First-principles data

* AlNiPt2 (P4/mmm): vdW-DF-C09 (remark: doubtful: it includes the strain energy of another functional's geometry) mixing enthalpy with respect to P4/mmm NiPt and P4/mmm AlPt -165.0 meV/atom